- LaPd4Si12 (Im-3): r2SCAN cell volume V 587.2 Å³, number of formula units Z 2
- magnesium aluminium oxide (Imma): r2SCAN unit cell volume 259.6 Å³, number of atoms in the cell 28